First-principles data

r²SCAN predicts that orthorhombic Ra2BaI3F3 [Pmmn] has a volume of the conventional unit cell of 553.0 Å³ and a number of formula units Z of 2. PET-OMat-S (machine-learned potential) gives TiTaVSi6 [P2] a volume of the conventional unit cell (Z = 1) of 125.2 Å³ and a volume per atom of 13.91 Å³. PBEsol predicts that orthorhombic Pb2LaNbS6 [Pmm2] has a volume of the conventional unit cell of 286.1 Å³, a number of atoms in the cell of 10 and a volume per atom of 28.61 Å³. PBE gives trigonal WSi2C3 [P3m1] a volume of the conventional unit cell (Z = 2) of 135.4 Å³. r²SCAN predicts that cubic TiAuIn [F-43m] has a volume of the conventional unit cell (12 atoms) of 249.4 Å³ and a volume per atom of 20.78 Å³. r²SCAN+U predicts that monoclinic Sr2BiCoO6 [P2_1/c] has a volume of the conventional unit cell (20 atoms) of 263.8 Å³. PET-OMat-S (machine-learned potential) predicts that monoclinic Sc4PAsSb2 [P2/m] has a volume of the conventional unit cell of 179.6 Å³ and a number of formula units Z of 1. r²SCAN+rVV10 predicts that monoclinic LuBi3O4Se2 [Cm] has a volume of the conventional unit cell (20 atoms) of 355.8 Å³. r²SCAN gives monoclinic Ca2InNb3O10 [P2_1/m] a volume of the conventional unit cell of 900.5 Å³ and a number of formula units Z of 4. PBE predicts that orthorhombic YSc3InN5 [Imm2] has a volume of the conventional unit cell of 250.7 Å³ and a number of formula units Z of 2. r²SCAN gives tetragonal Sc3SnO [P4/mbm] a volume of the conventional unit cell of 176.5 Å³ and a number of atoms in the cell of 10. PET-MAD-S 1.6+D3(BJ) (machine-learned potential) predicts that Ga2AlP3 [C222] has a volume of the conventional unit cell (Z = 4) of 481.0 Å³.